1. ordered PdAl0.5Ga0.5Te4 (P-1): SG4 DOS within ~0.4 eV of EF 0.459 states/eV per atom
2. Ga5InMg6 (C2/m): mTASK DOS within ~0.4 eV of EF 0.269 states/eV per atom
3. Cd2Sn2S3Te (P4mm): BEEF-vdW DOS within ~0.4 eV of EF 0.153 states/eV per atom
4. Bi2Ga3In4P5 (R3m): AM05 DOS within ~0.4 eV of EF 0.378 states/eV per atom
5. Al3AsN2 (P3m1), neutral N vacancy (site 1 of 4), 48-atom cell: MS-B86bl DOS within ~0.4 eV of EF 0.137 states/eV per atom
6. Pt2RhSn4 (C2/m): GGA-PBEsol DOS within ~0.4 eV of EF 0.359 states/eV per atom
7. HfNiCuIn (F-43m), Ti substituting for Hf, 1 in 8: BLYP DOS within ~0.4 eV of EF 0.454 states/eV per atom
8. Pd8Sn3 (C2/m), +4.5% uniaxial strain along [100]: r²SCAN (remark: doubtful: the average over energy may be far from the value at the Fermi level itself, and can even change the other way) DOS within ~0.4 eV of EF 0.427 states/eV per atom
9. ordered In4BiAs0.5P1.5 (Pm): GGA-PBEsol DOS within ~0.4 eV of EF 0.372 states/eV per atom
10. Pd (Fm-3m), Ge substituting for Pd, 1 in 27: GGA-PBEsol DOS within ~0.4 eV of EF 1.487 states/eV per atom
11. Mn3FeB4 (Pm): PBEsol+SOC DOS within ~0.4 eV of EF 0.532 states/eV per atom, maximum local spin moment 1.983 μ_B, maximum absolute local orbital moment 0.035 μ_B
12. Cr3Sn (Pm-3n): r²SCAN+rVV10 DOS within ~0.4 eV of EF 0.886 states/eV per atom
13. Hf3Zr2VN6 (P3m1): LDA DOS within ~0.4 eV of EF 0.421 states/eV per atom
14. La2IrRhP2O2 (P-4m2), Mo substituting for Rh, 1 in 4: HSE DOS within ~0.4 eV of EF 0.174 states/eV per atom
15. ordered HfSnS2.5Te1.5 (Cm): r²SCAN DOS within ~0.4 eV of EF 0.170 states/eV per atom
16. ordered ZrPtSe3.5Te0.5 (P3m1), substitutional Ta on the Zr site (site 1 of 2), 1 in 6: OFR2 DOS within ~0.4 eV of EF 0.261 states/eV per atom